First-principles data

1. monoclinic Ca2LaTaO6 in No. 12: r²SCAN electron m* (∥ b) 0.62 m_e, m_e* at 5° from c 0.78 m_e, electron effective mass at 5° from the normal to the bc plane 2.1 m_e
2. MnRh2Ti in Fm-3m, on the lattice of MnRh2Ga: HSE lowest zone-center optical phonon frequency (negative if imaginary) 210.3 cm⁻¹
3. monoclinic Ba3Mg2ZnCu6 in No. 12: HSE DOS near E_F (about ±0.4 eV) 0.436 states/eV per atom
4. monoclinic Ti5VC6 in No. 12: PBEsol+DMFT at 600 K with a fixed double counting, paramagnetic DMFT spectral gap in the paramagnetic state 0.0 eV, DMFT mass enhancement 1.10, DMFT Sommerfeld coefficient C_el/T per formula unit 7.9 mJ/(mol K²), DMFT local moment μ_loc (instantaneous) 1.704 μB, DMFT local moment m_loc on long timescales 0.09 μB
5. monoclinic Mg3Se2S in No. 9, S interstitial (S_i): r2SCAN+rVV10 with HSE06 band edges (remark: further charges may be stable) zero-phonon transition energy for hole capture by the q = -2 defect 2.79 eV, Franck–Condon relaxation energy on hole trapping by the -2 charge state 0.73 eV, average vibrational quantum for hole capture by a center of charge -2 26 meV, lower-bound Huang-Rhys factor for capture of a hole by the defect with charge -2 28.3, classical nonradiative hole-trapping barrier (defect charge -2 before capture) 1.44 eV, PL peak position for radiative hole capture by the -2 charge state 2.06 eV
6. tetragonal MgSiAs2 (001)/cubic GaAs (100) heterojunction, lattice match 2: HSE (remark: not checked against measurements) barrier height for holes going from MgSiAs2 to GaAs -0.26 eV, barrier height for electrons going from GaAs to MgSiAs2 0.15 eV
7. KInSe2 in I4/mcm, (100) surface: r2SCAN+rVV10 surface energy γ 0.35 J/m²
8. B13Fe82Nb5 metallic glass: r²SCAN (remark: a learned potential made the glass) gravimetric density 7.544 g/cm3, energy of formation ΔE_f 0.075 eV/atom
9. monoclinic CuNb2Te4 in No. 12: r²SCAN plasma energy ħω_p 2.54 eV, root-mean-square Fermi velocity 3.49 ×10⁵ m/s, ρ_0λ product 28.6 ×10⁻¹⁶ Ω m², plasma frequency along the direction where it is lowest 2.05 eV, largest principal value of ω_p 3.20 eV, figure of merit ρλ along the optimal transport axis 19.3 ×10⁻¹⁶ Ω m²
10. Ti4GeSi7 in P-1, (010) surface, ending in GeSi3 over 4 Ti: r²SCAN surface energy γ 1.61 J/m²
11. VSbO5 in No. 15, disordered solid solution: HSE calculated SOC-corrected band gap 2.79 eV
12. rhombohedral Ca2Pt3O8 in No. 166: r²SCAN averaged Ca self-IFC 142 N/m, averaged Pt self-IFC 675 N/m, averaged O self-IFC 241 N/m
13. ZrMo2O8 in P-31c: r2SCAN+rVV10, without spin-orbit coupling, over all directions average electron effective mass 1.02 m_e
14. Rb2VCl4 in I4/mmm: r2SCAN+U+rVV10 largest sphere-integrated spin magnetic moment 2.48 μB
15. monoclinic KTl2PuBr6 in No. 14: r2SCAN+U Pu 5f orbital occupancy per atom 5.2, DOS-weighted average of E − E_VBM over occupied Pu 5f states -0.56 eV, Br 4p orbital occupancy per atom 5.4, DOS-weighted average of E − E_VBM over occupied Br 4p states -1.93 eV
16. monoclinic Hg2WO4 in No. 15: r²SCAN hole DOS mass m_dh 1.2 m_e, valence-band effective DOS at 300 K 3.2e+19 cm⁻³, energy spacing of the two uppermost valence bands 0.66 eV
17. cubic ScRu3C(100) slab in No. 221, top layer ScRu, then Ru2C: r²SCAN E_vac − E_F 4.33 eV
18. C10H9N3O2S in P-1: r2SCAN+rVV10 shifted to the HSE06 gap absorption threshold for vertical transitions at α = 1 μm⁻¹ 3.98 eV, calculated absorption onset relative to the band gap 0.10 eV, absorption threshold for vertical transitions at α = 10 μm⁻¹ 4.36 eV, α_direct at λ = 589 nm 0.00 per μm, theoretical maximum power conversion efficiency of a 0.5 μm thick solar cell from direct absorption 0.0 %
19. orthorhombic HgPaCl4 in No. 74: r2SCAN+rVV10 magnetic moment per atom 0.17 μB per atom
20. tetragonal Rh2InSn in No. 123: r²SCAN bare conduction-electron plasma energy E_p 5.87 eV, lowest of the three principal unscreened plasma energies 4.86 eV, energy of the lowest-lying plasmon 15.97 eV, solar absorptivity of the opaque material 44 %, light transmittance τ_v of a 10 nm layer 27 %, spectral extent of optical hyperbolicity 0.00 eV
21. Bi2Te3-type In2Te3 in R-3m, (11-26) surface, ending in Te over In and Te: r2SCAN+rVV10 mean in-plane tensile surface stress 0.4 N/m
22. rutile RuO2 (110) on cubic ScPd3 (100): r2SCAN+rVV10 work of interfacial separation 3.20 J/m², shortest nearest-neighbor distance across the interface 2.04 angstrom, work function difference (RuO2 minus ScPd3) 1.34 eV
23. monoclinic PrCuS2 in No. 14: r²SCAN 11 component of the elastic stiffness tensor in Voigt notation 106 GPa, 12 component of the elastic stiffness tensor in Voigt notation 56.9 GPa, 13 component of the elastic stiffness tensor in Voigt notation 53.9 GPa, 22 component of the elastic stiffness tensor in Voigt notation 158 GPa, 23 component of the elastic stiffness tensor in Voigt notation 50.0 GPa, 33 component of the elastic stiffness tensor in Voigt notation 125 GPa
24. Ba2Pd2Zn in C2/c: r²SCAN Ba 5p orbital occupancy per atom 6.0, E_F-referenced center of mass of the occupied Ba 5p partial DOS -14.08 eV, Pd 4d orbital occupancy per atom 9.6, E_F-referenced center of mass of the occupied Pd 4d partial DOS -2.88 eV, Zn 3d orbital occupancy per atom 10, E_F-referenced center of mass of the occupied Zn 3d partial DOS -7.25 eV
25. trigonal VCrRu in No. 156: r²SCAN magnetisation μ_0M 0.29 T, spin polarisation P(E_F) 76 %
26. CsCdGaBr4 in P21/m: r2SCAN+rVV10 energy above hull (E_hull) 100 meV per atom, cohesive energy of the solid 2.75 eV/atom, volumetric mass density 4.37 g/cm3
27. trigonal Na14Cd2O9 in No. 147: r²SCAN bulk modulus 56 GPa
28. tetragonal Sr3Ni2(CN2)N2 in No. 115: r²SCAN ΔE_f -0.74 eV/atom
29. KSr2AcS4 in P2/m: r2SCAN+rVV10 energy spacing of the two uppermost valence bands 0.00 eV
30. orthorhombic TlLaMgTe3 in No. 63: r2SCAN+rVV10 volume per atom 35.3 Å³/atom
31. ZnO, H in an interstitial position neighboring a Ga substitutional on Zn (H_i–Ga_Zn): HSE (remark: shallow levels aren't counted) lowest-energy charge state throughout the bandgap 2 e
32. CsTlGa2S4 in C2/c: r²SCAN volume per atom 27.6 Å³/atom